Calculated properties

Crystal; Symmetry; Method; L*; a*; CIELAB b*; C*ab
Ga3RhLa3Si2; P-62m; r²SCAN; 79; 1; 2; 2
RuCoScSi2; I-4m2; r²SCAN; 73; 4; 3; 5